the study of a defect (r²SCAN, against HSE06's band edges) run on NiSi64 (space group No. 166), aluminum atom occupying a silicon lattice site finished: defect's formation energy in mid-gap, under the growth that favours it = 1.44 eV
the study of a defect (r²SCAN+rVV10, against HSE06's band edges, with one trapped carrier's self-interaction removed) run on TiC2O6 (space group No. 148), hydrogen in an interstitial position finished: defect's formation energy in mid-gap, under the growth that favours it = -0.54 eV
the study of a defect (r²SCAN, against HSE06's band edges) run on cubic BN, hydrogen in an interstitial position finished: defect's formation energy in mid-gap, under the growth that favours it = 4.92 eV